DFT results

With DFT (r2SCAN), we obtain for CoLa₄Pd in C2/c, monoclinic a plasma frequency of 1.92 eV, a rms Fermi velocity of 2.18 ×10⁵ m/s, a resistivity times mean free path of 31.6 ×10⁻¹⁶ Ω m², a lowest plasma frequency of 1.70 eV, a highest plasma frequency of 2.06 eV and a resistivity times mean free path along best axis of 27.5 ×10⁻¹⁶ Ω m².